First-principles data

r2SCAN run on strontium cobalt nickel phosphide (Sr3Co2Ni4P6) [Immm], (130) surface plane finished: surface energy γ = 0.80 J/m^2